Calculated properties

HSE06+D3 run on 1T-hafnium diselenide finished: cell volume (3 atoms) = 76.60 Å³
PBE run on Cu2GePAs in No. 99 finished: unit-cell volume (Z = 1) = 90.36 Å³
r2SCAN run on LiCsGeF6 in No. 5 finished: unit cell volume (18 atoms) = 298.3 Å³
RPBE run on Na2ClI in No. 166 finished: cell volume (hexagonal axes) = 372.9 Å³, number of formula units Z = 3
r2SCAN run on Co4ScSb2 in No. 136 finished: cell volume (Z = 2) = 219.2 Å³
r2SCAN run on WAlN3 in No. 148 finished: volume of the conventional unit cell (hexagonal axes, Z = 6) = 307.2 Å³
r2SCAN run on Hf4Si3AsTe4 in No. 25 finished: unit cell volume (Z = 1) = 281.0 Å³
HISS run on NaCl2 in No. 12 (remark: doubtful: it relaxed to a cell whose proportions differ from the given one's by over 8%) finished: conventional cell volume (12 atoms) = 326.0 Å³
r2SCAN+rVV10 run on CsAu3S2 in Cmcm finished: volume of the unit cell (24 atoms) = 682.8 Å³, volume per atom = 28.45 Å³
PBEsol run on VWFeCoSi2 in Pmc21 finished: unit cell volume (Z = 2) = 144.0 Å³, volume per atom = 12.00 Å³
r2SCAN run on TiPb3O5 in No. 4 finished: unit cell volume = 325.1 Å³, number of atoms in the cell = 18
PBE0 run on WZr6EuO16 in No. 1 finished: conventional cell volume (24 atoms) = 287.5 Å³
PBEsol run on Sc3Hf2AlRh6 in Immm finished: conventional cell volume = 382.8 Å³, number of formula units Z = 2
PET-OMat-S (machine-learned potential) run on Tl2Te5 in No. 87 finished: unit-cell volume (Z = 2) = 524.3 Å³, volume per atom = 37.45 Å³
rev-vdW-DF2 run on Nb2MoWS4Se4 in Pm finished: cell volume = 241.5 Å³, number of atoms in the cell = 12
r2SCAN run on rock-salt barium sulfide in No. 225 finished: conventional cell volume = 265.3 Å³, number of atoms in the cell = 8